Compound, Symmetry, Functional, Result
NbWMo4, C2/m, r2SCAN, niobium 4d occupation number per atom 4.1; barycentre of the filled part of the Nb 4d band referenced to the Fermi energy -2.57 eV; tungsten 5d occupation number per atom 4.8; barycentre of the filled part of the W 5d band referenced to the Fermi energy -2.89 eV; molybdenum 4d occupation number per atom 5.2; barycentre of the filled part of the Mo 4d band referenced to the Fermi energy -2.74 eV
AlH2P3O10, P21/c, r2SCAN, aluminum 3p occupation number per atom 0.7; occupied Al 3p band center relative to the valence band maximum -5.21 eV; hydrogen 1s occupation number per atom 0.4; occupied H 1s band center relative to the valence band maximum -7.30 eV; phosphorus 3p occupation number per atom 1.1; occupied P 3p band center relative to the valence band maximum -5.58 eV